Within PBEsol, Ru4TaTi3 (Pmmm) is found to have a ρ(300 K) of 12.2 micro-ohm cm.
Within PBEsol, AuRhSn2 (P-3m1) (fixed NiAuSn2 cell) is found to have a ρ(300 K) of 9.9 micro-ohm cm.
Ir2CuZn4 (Cmmm) (on the lattice of Ir2AuZn4) was studied in r²SCAN, where its ρ(300 K) equals 7.0 micro-ohm cm.